Simulation summary

Formula, Space group, System, Method, Remark, Result
CaRu2B6, Immm, -, r²SCAN, -, bare Drude plasma energy 3.49 eV; lowest principal unscreened plasma frequency 2.98 eV; energy of the lowest-lying plasmon 20.68 eV; solar absorptivity of the opaque material 45 %; luminous transmittance T_lum for a 10 nm thin film 29 %; hyperbolic window width 0.00 eV
In5Bi2Te(0 1 0) surface, Cm, In1.5Bi1.5 (out of In2Bi2) termination above In3Te, r2SCAN+rVV10, -, work function 3.99 eV
Li3Ho3ZrS8, R-3m, -, r²SCAN, -, 5d-projected electron count per Ho site in the occupied bands 1.8; 4d-projected electron count per Zr site in the occupied bands 2.5; 3p-projected electron count per S site in the occupied bands 4.8; normalized first moment of the occupied S 3p projected density of states about the VBM -1.90 eV
YBiV2O8, I-4m2, -, r²SCAN, -, formation enthalpy -2.70 eV atom⁻¹
β-Ga2O3, -, Mg_{Ga}, "r2SCAN, against HSE06's band edges", -, E_A − E_V 1.28 eV; energy separation between the deepest defect level and the nearest band edge 1.28 eV
Na2Ca2NpO6, C2/m, -, r²SCAN, -, density of states effective mass for electrons 11 m_e; effective conduction band density of states (300 K) 8.6e+20 cm⁻³; energy difference from the first conduction band to the next with the same spin 0.02 eV; separation between E_c↑ and E_c↓ 0.08 eV; hole DOS effective mass 32 m_e; VB effective density of states at 300 K 4.6e+21 cm⁻³
YAlN2, Pna2_1, -, r²SCAN, -, formation enthalpy -1.61 eV atom⁻¹
Sn5Pb3Si2, Cm, with the lattice vectors of Sn5Ge3Si2, TASK, -, electronic density of states near the Fermi level (within about 0.2 eV) 0.027 states/eV per atom
Sc3Au2Ga, P4/mmm, -, r²SCAN, -, C11 135 GPa; C12 85.6 GPa; C13 88.2 GPa; C33 139 GPa; C44 56.7 GPa; C66 59.8 GPa
Ti2(CN2)3, R-3c, "double counting: fixed, bands: r2scan, kelvin: 600", "r2SCAN+DMFT at 600 K with a fixed double counting, paramagnetic", -, gap in the paramagnetic DMFT spectral function 0.0 eV; largest dynamically screened local magnetic moment along a single axis in the paramagnetic phase (DMFT) 0.67 μ_B; maximum instantaneous local moment along a single axis (DMFT) 1.43 μ_B
SrInF5, C2/c, -, r²SCAN, -, 5s-projected electron count per In site in the occupied bands 0.4; normalized first moment of the occupied In 5s projected density of states about the VBM -4.20 eV; 5p-projected electron count per In site in the occupied bands 0.5; normalized first moment of the occupied In 5p projected density of states about the VBM -2.63 eV; 2p-projected electron count per F site in the occupied bands 5.7; normalized first moment of the occupied F 2p projected density of states about the VBM -1.39 eV
K3SrMg2Cl9, P-3m1, -, r2SCAN+rVV10, -, minimum Mg–Cl interatomic distance 2.43 Å; minimum Sr–Cl interatomic distance 2.80 Å; minimum K–Cl interatomic distance 3.30 Å
Ba8Se3S4, C2/m, -, r2SCAN+rVV10, -, C11 88.2 GPa; C12 12.6 GPa; C13 12.9 GPa; C22 87.8 GPa; C23 13.2 GPa; C33 87.6 GPa
Ag4TeO5, I4/m, -, r²SCAN, -, "root mean square atomic displacement (Ag, ∥ c, 298 K) 0.119 Å; square root of the mean-square displacement (MSD) of Ag along an axis normal to c at 298 K 0.120 Å; root mean square atomic displacement (Te, ∥ c, 298 K) 0.059 Å; square root of the mean-square displacement (MSD) of Te along an axis normal to c at 298 K 0.082 Å; root mean square atomic displacement (O, ∥ c, 298 K) 0.112 Å; square root of the mean-square displacement (MSD) of O along an axis normal to c at 298 K 0.132 Å"
Nb3Si2, P4/mbm, -, r²SCAN, -, plasma frequency 4.1 eV; square root of the mean-square Fermi velocity 0.39 ×10⁶ m/s; logarithmic average phonon frequency ω_log 20 meV; Allen–Dynes root-mean-square phonon frequency ω_2 24 meV; electron-phonon coupling constant λ times mean square phonon energy 390 meV²; energy below which phonons contribute 50% of the EPC constant λ 20 meV
RbLiCd3O4, Cm, uniaxial strain ∥ [010]: +1%, GW (G0W0 from HSE06), -, "theoretical direct gap E_g,dir 2.322 eV"
CuPtAg4, C2/m, -, r²SCAN, -, lowest zone-center optical phonon frequency (negative if imaginary) 59.89 cm⁻¹
Li2HfF6, P-31m, Al on Hf's site, r2SCAN with HSE06 band edges, further charges may be stable, ZPL of the conduction-band-to-defect transition (initial charge state 0) 6.27 eV; Franck–Condon relaxation energy on electron trapping by the 0 charge state 3.04 eV; mean phonon energy E_ph for capture of an electron by the 0 charge state 59 meV; lower bound on the Huang–Rhys factor S for electron capture in charge state 0 51.2; classical barrier for nonradiative electron capture in the 0 charge state 0.86 eV; luminescence peak if a centre of charge 0 captures an electron radiatively 3.23 eV
Cs2Ce2NpS6, C2/m, -, r2SCAN+rVV10, -, μ_Ce 0.95 μ_B; μ_Np 3.00 μ_B
C2H6N4NaO4P, C2/c, positive charge carriers (holes), r2SCAN + SOC, "The holes are so heavy that they may hop rather than move in bands, which the calculation assumes", thermoelectric power at 900 K and a carrier density of 1e+18 cm⁻³ 783 μV/K; thermoelectric power at 900 K and a carrier density of 1e+19 cm⁻³ 585 μV/K; thermoelectric power at 900 K and a carrier density of 1e+20 cm⁻³ 386 μV/K; thermoelectric power at 900 K and a carrier density of 1e+21 cm⁻³ 183 μV/K
LiSrPO4, P61, -, r²SCAN, -, phonon free energy F_ph(50 K) 84 meV atom⁻¹; phonon free energy F_ph(100 K) 83 meV atom⁻¹; phonon free energy F_ph(200 K) 74 meV atom⁻¹; phonon free energy F_ph(298 K) 59 meV atom⁻¹; phonon free energy F_ph(600 K) -21 meV atom⁻¹; phonon free energy F_ph(1000 K) -178 meV atom⁻¹
CsPbHoCl6, P312, -, r2SCAN+rVV10, -, 5p-projected electron count per Cs site in the occupied bands 6.0; normalized first moment of the occupied Cs 5p projected density of states about the VBM -6.17 eV; 6s-projected electron count per Pb site in the occupied bands 2.0; normalized first moment of the occupied Pb 6s projected density of states about the VBM -5.52 eV; 6p-projected electron count per Pb site in the occupied bands 1.2; 5d-projected electron count per Ho site in the occupied bands 1.7
LiAg3O2, Ibam, -, HSE06 + SOC, -, 900 K thermoelectric power (TEP) without doping -209 μV/K
SrGa2B2O7, R32, -, r²SCAN, doubtful, directionally averaged hole effective mass (harmonic mean) 7.559 m_e